Calculated properties

crystal	space group	system	functional	result
ZrHfN2	Pmmn	-	PET-OMAD-S (machine-learned potential)	lowest zone-centre optic mode frequency (negative when imaginary) 123.9 cm^-1; directionally averaged linear coefficient of thermal expansion (CTE) at 300 K 6.329 ppm/°C; mean Gruneisen parameter ⟨γ⟩ (300 K) 1.729; isobaric heat capacity at 300 K 78.96 J/(mol K); S at 298.15 K 83.00 J/(mol K)
YRe4Si2	P42/mnm	-	DFT (r2SCAN)	distance to the convex hull 0.0 meV/atom; cohesive energy (E_coh) 6.75 eV atom⁻¹; DOS at EF 0.49 per eV per atom; γ_band 8.05 mJ/(mol K²); density 13.23 g cm⁻³; formation energy per atom including spin-orbit coupling -0.500 eV atom⁻¹
FeSi2 (iron disilicide)	-	(110)-oriented slab, thickness ≈ 8 Å, Co substituted for the outermost Fe	PBEsol+DMFT	Sommerfeld coefficient γ 6.765 mJ/(mol K²)
Sc6Ni2Ga	Immm	-	DFT (r2SCAN)	distance to the convex hull 3 meV/atom; cohesive energy (E_coh) 4.45 eV atom⁻¹; DOS at EF 0.81 per eV per atom; γ_band 17.10 mJ/(mol K²); density 4.30 g cm⁻³
RbCuThS3	Cmcm	-	r2SCAN+rVV10	vibrational entropy at 50 K 31.2 J/(mol K); vibrational entropy at 100 K 81.6 J/(mol K); vibrational entropy at 200 K 161.4 J/(mol K); vibrational entropy at 298 K 215.4 J/(mol K); vibrational entropy at 600 K 316.2 J/(mol K); vibrational entropy at 1000 K 391.8 J/(mol K)
Ni2RhS4	P-1	-	DFT (r2SCAN)	distance to the convex hull 44 meV/atom; cohesive energy (E_coh) 4.29 eV atom⁻¹; DOS at EF 0.30 per eV per atom; γ_band 4.97 mJ/(mol K²); density 5.40 g cm⁻³
La3Ag4Sn4	Immm	-	DFT (r2SCAN)	distance to the convex hull 0.0 meV/atom; cohesive energy (E_coh) 3.95 eV atom⁻¹; DOS at EF 0.25 per eV per atom; γ_band 6.4 mJ/(mol K²); density 7.87 g cm⁻³; formation energy per atom including spin-orbit coupling -0.647 eV atom⁻¹
Ca2Rh4GeSb3	P-4m2	-	DFT (r2SCAN)	distance to the convex hull 57 meV/atom; cohesive energy (E_coh) 4.49 eV atom⁻¹; DOS at EF 0.46 per eV per atom; γ_band 10.9 mJ/(mol K²); density 7.60 g cm⁻³; formation energy per atom including spin-orbit coupling -0.740 eV atom⁻¹
In2WN4	Cmcm	-	PET-MAD, harmonic, on a structure that the potential relaxed and DFT didn't	upper-to-lower edge frequency ratio of the lowest phonon band gap (machine-learning potential, 1 if no gap) 1.03; ZPE (MLIP) 68.0 meV/atom; vibrational contribution to the entropy at T = 298 K (ML potential) 151.9 J/(mol K)
Zr3Pd2ZnAl3	P-62m	-	DFT (r2SCAN)	distance to the convex hull 95 meV/atom; cohesive energy (E_coh) 4.79 eV atom⁻¹; DOS at EF 0.58 per eV per atom; γ_band 12.33 mJ/(mol K²); density 6.63 g cm⁻³
BaRhAs2	Fmm2	-	DFT (r2SCAN)	distance to the convex hull 62 meV/atom; cohesive energy (E_coh) 4.22 eV atom⁻¹; DOS at EF 0.55 per eV per atom; γ_band 5.12 mJ/(mol K²); density 6.66 g cm⁻³
Ba3Pd3Sn2	Pnma	-	DFT (r2SCAN)	distance to the convex hull 26 meV/atom; cohesive energy (E_coh) 3.88 eV atom⁻¹; DOS at EF 0.47 per eV per atom; γ_band 8.80 mJ/(mol K²); density 6.68 g cm⁻³; formation energy per atom including spin-orbit coupling -0.760 eV atom⁻¹